CaZnSnF6 [P312]; r²SCAN; B/G ratio 4.59; longitudinal speed of sound 4.47 km/s; transverse speed of sound 1.84 km/s; average elastic wave velocity v<sub>m</sub> 2.08 km/s; Θ<sub>D</sub> 249 K; theoretical minimum κ<sub>L</sub> 0.74 W/(m K)
fcc platinum(110)/zinc-blende beryllium telluride (110) Schottky contact; r2SCAN+rVV10 with HSE06 band edges (remark: this method failed a lab check: a barrier's change between two metals on one substrate); n-type barrier height 1.85 eV; p-type barrier height 0.536 eV
SrBe(OH)4 [I41/acd]; r²SCAN; energy separation between the two highest valence bands 0.00 eV
calcium-ferrite-type CaCo<sub>2</sub>O<sub>4</sub>, F<sub>O</sub> center, site 4c at 0.3 0.25 0.85; r2SCAN with HSE06 band edges (remark: further charges may be stable); unpaired-spin count for q = +1 0.00; unpaired-spin count for q = 0 3
Sr<sub>2</sub>MnGaO<sub>5</sub> [Fmmm]; r2SCAN+U; elastic tensor component C<sub>11</sub> 218 GPa; elastic tensor component C<sub>12</sub> 61.8 GPa; elastic tensor component C<sub>13</sub> 86.6 GPa; elastic tensor component C<sub>22</sub> 188 GPa; elastic tensor component C<sub>23</sub> 96.8 GPa; elastic tensor component C<sub>33</sub> 195 GPa
FePdBr<sub>5</sub> [C2/c]; HSE; largest sphere-integrated Fe moment magnitude 3.88 μB; largest sphere-integrated Br moment magnitude 0.17 μB
CaCTeO<sub>5</sub> [Pbca], at 300 K; r²SCAN; frequency below which phonons contribute 50% of κ<sub>L</sub> 45 cm^-1; frequency below which phonons contribute 90% of κ<sub>L</sub> 147 cm^-1
Sn12TeS23 [R3]; HSE06+D3; magnetic moment 0.0 μ_B/atom
La<sub>2</sub>Mg<sub>2</sub>Sb<sub>3</sub> [C2/m]; r2SCAN+rVV10; mean atoms-in-molecules (AIM) basin volume for La 25.3 Å^3; mean atoms-in-molecules (AIM) basin volume for Mg 7.4 Å^3; mean atoms-in-molecules (AIM) basin volume for Sb 47.3 Å^3
Sr<sub>2</sub>PtZn [P2<sub>1</sub>/m]; r²SCAN; bandwidth of hyperbolic dispersion 0.00 eV; average imaginary part of the interband relative permittivity (800–2500 nm) 23
Mg<sub>3</sub>BN<sub>3</sub> [P4/mmm], B<sub>N</sub> center, site 2g at 0 0 0.33; r2SCAN with HSE06 band edges (remark: further charges may be stable); (-/2-) double acceptor level above the valence band 0.75 eV; (-/2-) double acceptor level below the conduction band 0.51 eV
IrPd<sub>8</sub>Pt<sub>2</sub> [C2/m]; r²SCAN; calculated energy gap 0.0 eV
CdPb<sub>3</sub>S<sub>4</sub> [R3m], at 0.5 GPa; r²SCAN; frequency of the lowest Γ-point optical mode (negative values denote imaginary frequencies) -25.97 cm^-1
AgGa5S8 [P-42m]; HSE06, of the electrons alone, at long wavelengths; optical anisotropy Δn 0.016; RI 2.293
C<sub>18</sub>H<sub>16</sub>N<sub>4</sub>O<sub>2</sub> [P-1]; HSE06+D3(BJ) (remark: doubtful); m<sub>e</sub>* 4.39 m_0
Y<sub>2</sub>RuNi [P4/mmm], Ta<sub>Y</sub> center, 1 in 16; GGA-PBEsol; average DOS within approximately ±0.4 eV of the Fermi level 0.506 states/eV per atom
La<sub>2</sub>Rh<sub>3</sub>ZnGe<sub>4</sub> [P-4m2]; r²SCAN; 3d orbital population per Zn atom (occupied states) 9.9; Zn 3d-band center vs. E<sub>F</sub> (occupied states) -7.52 eV; 4s orbital population per Ge atom (occupied states) 1.4; Ge 4s-band center vs. E<sub>F</sub> (occupied states) -8.93 eV; 4p orbital population per Ge atom (occupied states) 2.9; Ge 4p-band center vs. E<sub>F</sub> (occupied states) -3.16 eV
Mn<sub>2</sub>Fe<sub>5</sub>Pd [Imm2]; HSE (remark: not the ground state; doubtful: the run may have ended in a false, metastable or unconverged electronic or spin state); magnetic moment 1.9 μ_B/atom
Lu<sub>3</sub>Ti<sub>4</sub>O<sub>12</sub> [Pnma]; r2SCAN+U; magnetic moment 0.0 μ_B/atom
CsNiMnCl<sub>6</sub> [C2]; r2SCAN+U+rVV10; m<sub>e</sub>* 8.20 m_0
Ti<sub>3</sub>Cu<sub>4</sub>Si<sub>6</sub> [I4/mmm]; r²SCAN; ħω_p 3.07 eV; v<sub>F</sub>,rms 4.24 ×10⁵ m/s; interconnect figure of merit ρλ 23.9 ×10⁻¹⁶ Ω m²; minimum plasma energy ħω_p 2.04 eV; maximum Drude plasma frequency 3.47 eV; electrical resistivity times electron mean free path (ρ·λ) for transport along the best axis 19.3 ×10⁻¹⁶ Ω m²
Ag(NH<sub>3</sub>)Br [P2<sub>1</sub>/m]; r2SCAN+rVV10; elastic tensor component C<sub>11</sub> 29.7 GPa; elastic tensor component C<sub>12</sub> 13.8 GPa; elastic tensor component C<sub>13</sub> 19.5 GPa; elastic tensor component C<sub>22</sub> 28.4 GPa; elastic tensor component C<sub>23</sub> 10.9 GPa; elastic tensor component C<sub>33</sub> 32.2 GPa
Cd<sub>2</sub>ZnS<sub>3</sub> [Imm2]; r²SCAN; formation energy per atom -0.9 eV atom⁻¹
La8IrGa3 [P63mc]; r²SCAN; worst-axis resistivity scaling figure of merit ρ<sub>0</sub> × λ 72.4 ×10⁻¹⁶ Ω m²
chalcopyrite CuInSe<sub>2</sub>, copper vacancy diffusion, path: the easiest; r2SCAN on a learned potential's paths; migration energy ΔE<sub>m</sub> 1.12 eV
C<sub>9</sub>H<sub>6</sub>BrClO [P2<sub>1</sub>/c]; r2SCAN+rVV10; energy above hull (E<sub>hull</sub>) 219 meV atom⁻¹; atomisation energy per atom 5.06 eV atom⁻¹; volumetric mass density 1.95 g/cm^3
Sc<sub>3</sub>Fe<sub>2</sub>Si<sub>3</sub> [Cmcm], isolated Zn solute atom; r²SCAN (remark: it replaces Fe); enthalpy of dissolution per solute atom at saturation 0.58 eV; volume change ΔV 4.2 Å³ per solute atom
TlHoTe<sub>2</sub> [R-3m]; r2SCAN+rVV10; vibrational contribution to the free energy at 50 K 13 meV atom⁻¹; vibrational contribution to the free energy at 100 K 3 meV atom⁻¹; vibrational contribution to the free energy at 200 K -32 meV atom⁻¹; vibrational contribution to the free energy at 298 K -79 meV atom⁻¹; vibrational contribution to the free energy at 600 K -269 meV atom⁻¹; vibrational contribution to the free energy at 1000 K -580 meV atom⁻¹
RbNaS [P4/nmm]; GW (G0W0 from PBE); calculated direct band gap 4.172 eV
K4LiPa3Se8 [R-3m]; r2SCAN+rVV10; distance between the nearest protactinium and selenium atoms 2.88 angstrom; distance between the nearest lithium and selenium atoms 2.92 angstrom; distance between the nearest potassium and selenium atoms 3.26 angstrom
Gd<sub>4</sub>Zr<sub>3</sub>O<sub>12</sub> [P-1]; r²SCAN; slope of E<sub>g</sub> versus pressure 2.0 meV/GPa; calculated V(dE_g/dV) -0.33 eV; calculated a<sub>V</sub> (lowest direct gap) -0.49 eV; d ln μ/d ln V of the magnetic moment μ 0.02; incompressibility K 165 GPa
La<sub>3</sub>Ga<sub>4</sub>Al<sub>7</sub> [C2/m], neutral V<sub>La</sub> center, site 4i at 0.32 0 0.31, La-rich; r²SCAN; formation energy 3.1 eV